CI4 (carbon tetraiodide) [I-42m, No. 121] by r²SCAN+rVV10 => magnetization M 0.0 μ_B/atom
Mg2PdAg [Fm-3m, No. 225] by DFT-PBE => magnetization M 0.0 μ_B/atom
Li2Zr(CN2)3 [R-3c, No. 167] by r²SCAN+D4 => magnetization M 0.0 μ_B/atom
Ba2CdAlSi2 [Pmm2] by DFT-r2SCAN => magnetization M 0.0 μ_B/atom
Ba5Re3O15Cl [P63cm] by DFT-HSE06 => magnetization M 0.0 μ_B/atom
cubic rhodium silicide [P213, No. 198] by DFT-r2SCAN => magnetization M 0.0 μ_B/atom
Na2ZnTiO4 [P2/c, No. 13] by DFT-r2SCAN => magnetization M 0.0 μ_B/atom
LaOBr3 [P21, No. 4] by r²SCAN+rVV10 => magnetization M 0.0 μ_B/atom